{"formula": "DyPtSn", "sg": "P6̄2m", "xc": "DFT (PBE)", "remark": "4f moments left out", "total spin moment [μB/formula unit]": 0.00}
{"formula": "BaCa₄Te₅", "sg": "I4/mmm", "xc": "r²SCAN+rVV10", "magnetic moment [μB per formula unit]": 0.00}